Calculated properties

Compound  Symmetry  Method  Result
CaLaTaO4F2  P-1  HSEsol  unit cell volume 243.2 Å³; number of formula units Z 2
orthorhombic YPt3O6  Cmmm  r2SCAN  volume of the unit cell (20 atoms) 245.8 Å³
monoclinic Sn4S2SeTe  Pm  PBEsol  unit-cell volume 210.3 Å³; number of formula units Z 1
SnSb2S2Te2  R-3m  PET-OMAD-S (machine-learned potential)  conventional cell volume (hexagonal axes, Z = 3) 548.9 Å³; volume per atom 26.14 Å³
monoclinic YAlGe  P21/m  HSE06  volume of the unit cell (6 atoms) 121.5 Å³
orthorhombic SnSi3O8  Cmmm  r2SCAN  conventional cell volume 211.4 Å³; number of atoms in the cell 24; volume per atom 8.810 Å³
cubic Mg3GeN  Pm-3m  r2SCAN  cell volume 76.10 Å³; number of formula units Z 1
orthorhombic SrBi2  Cmcm  PET-OMat-S (machine-learned potential)  unit-cell volume (12 atoms) 415.4 Å³
ZrPdTe4  C2/m  PBEsol  unit cell volume (12 atoms) 315.7 Å³; volume per atom 26.31 Å³
NiAs-type nickel(II) selenide  -  SCAN  conventional cell volume (4 atoms) 60.07 Å³
tetragonal Lu5Hf2Bi5  P4/mmm  r2SCAN  cell volume V 331.4 Å³; number of atoms in the cell 12
orthorhombic La2Pd2ZnHgGa4  C222  PET-OMat-S (machine-learned potential)  conventional cell volume 415.1 Å³; number of formula units Z 2